Compound & Symmetry & Case & Functional & Remark & Result \\
\hline
V$_3$Ti$_3$C$_5$N & P4/mmm & neutral C vacancy defect ($\mathrm{Va_{C}}$) (site 1 of 3), supercell of 48 atoms & PBEsol+DMFT & - & maximum long-time d-shell magnetic moment in the paramagnetic phase 0.451 Bohr magnetons; largest instantaneous d-shell magnetic moment 1.778 Bohr magnetons \\
PdCoIn2 & Fm-3m & - & PBEsol+DMFT & - & maximum long-time d-shell magnetic moment in the paramagnetic phase 0.780 Bohr magnetons; largest instantaneous d-shell magnetic moment 1.495 Bohr magnetons; mass enhancement m*/m 2.228 \\
Al$_2$PtRhFe$_2$Ti$_2$ & P$\bar{4}$m2 & Ru-for-Rh substitution ($\mathrm{Ru_{Rh}}$), 1 in every 4 substituted & PBEsol+DMFT & - & maximum long-time d-shell magnetic moment in the paramagnetic phase 0.524 Bohr magnetons; largest instantaneous d-shell magnetic moment 1.727 Bohr magnetons \\
AlN (aluminum nitride) & Fm$\bar{3}$m & Pd-for-Al substitution ($\mathrm{Pd_{Al}}$), 1 in every 27 substituted & PBEsol+DMFT & - & maximum long-time d-shell magnetic moment in the paramagnetic phase 0.551 Bohr magnetons; largest instantaneous d-shell magnetic moment 1.120 Bohr magnetons \\
Sn$_3$Mn$_{13}$ & Pm$\bar{3}$m & - & PBEsol+DMFT & - & maximum long-time d-shell magnetic moment in the paramagnetic phase 3.543 Bohr magnetons; largest instantaneous d-shell magnetic moment 3.692 Bohr magnetons \\
LaMn2Al5 & I4/mmm & on the lattice of HfMn2Al5 & PBEsol+DMFT & - & maximum long-time d-shell magnetic moment in the paramagnetic phase 2.174 Bohr magnetons; largest instantaneous d-shell magnetic moment 2.711 Bohr magnetons \\
NiSeO$_3$ (nickel selenite) & Pnma & -3% (001) biaxial strain & PBEsol+DMFT & not the ground state & maximum long-time d-shell magnetic moment in the paramagnetic phase 1.882 Bohr magnetons; largest instantaneous d-shell magnetic moment 1.915 Bohr magnetons \\
Rh$_7$Cr$_3$ & C2/m & - & PBEsol+DMFT & not the ground state & maximum long-time d-shell magnetic moment in the paramagnetic phase 2.369 Bohr magnetons; largest instantaneous d-shell magnetic moment 3.036 Bohr magnetons \\
Al$_4$Ir$_2$Co & C2/m & - & PBEsol+DMFT & - & maximum long-time d-shell magnetic moment in the paramagnetic phase 0.388 Bohr magnetons; largest instantaneous d-shell magnetic moment 1.389 Bohr magnetons; mass enhancement m*/m 1.321 \\
ordered MnS$_{0.8}$Se$_{0.2}$ & Cm & in the Cd$_5$S$_4$Se lattice & PBEsol+DMFT & - & maximum long-time d-shell magnetic moment in the paramagnetic phase 4.840 Bohr magnetons; largest instantaneous d-shell magnetic moment 4.856 Bohr magnetons \\
Ru$_5$VTa$_2$ & Pbam & Hf-for-vanadium substitution ($\mathrm{Hf_{V}}$), 1 in every 4 substituted & PBEsol+DMFT & - & maximum long-time d-shell magnetic moment in the paramagnetic phase 0.102 Bohr magnetons; largest instantaneous d-shell magnetic moment 1.763 Bohr magnetons \\
CoTi$_6$Se$_2$ & P$\bar{6}$2m & - & PBEsol+DMFT & - & maximum long-time d-shell magnetic moment in the paramagnetic phase 0.178 Bohr magnetons; largest instantaneous d-shell magnetic moment 1.650 Bohr magnetons; mass enhancement m*/m 1.236 \\